Simulation summary

| formula | symmetry | system | method | remark | result |
|---|---|---|---|---|---|
| SbTeI | C2/m | at 600 K | r2SCAN+rVV10 | - | lattice thermal conductivity κL 0.59 W/(m K); lattice contribution to thermal conductivity in the isotopically pure limit 0.59 W/(m K); phonon thermal conductivity κph in grains of size 100 nm 0.53 W/(m K); lattice heat diffusivity 0.51 mm²/s; CV per unit volume 1.15 MJ/(m³ K); anharmonic phonon line width in % of frequency (heat-capacity-weighted average) 6.3 |
| Li2HfO3 | C2/c, monoclinic | vacant Li site, site 4e at 0 0.92 0.25 | r2SCAN with HSE06 band edges | further charges may be stable | no-phonon line energy for electron trapping by the defect in charge state 0 4.87 eV; structural relaxation energy after a defect of charge 0 captures an electron 1.54 eV; avg. phonon energy (e⁻ capture at q = 0) 55 meV; Huang–Rhys factor S (lower bound, electron capture, q = 0) 28.1; classical nonradiative multiphonon (NMP) barrier for electron capture in charge state 0 1.80 eV; emission peak energy for radiative electron capture in charge state 0 3.33 eV |
| α-ZrNI | Pmmn | electrons | r2SCAN with spin–orbit coupling | - | peak thermoelectric power factor per relaxation time at 300 K 6.1 ×10¹⁰ W/(m K² s); peak thermoelectric power factor per relaxation time at 600 K 12 ×10¹⁰ W/(m K² s); peak thermoelectric power factor per relaxation time at 900 K 17 ×10¹⁰ W/(m K² s) |
| MgYIr2Ga2 | P-3m1, trigonal | - | SCAN+rVV10 | - | density of electronic states g(E) within roughly 0.2 eV on either side of the Fermi level 0.287 states/eV per atom |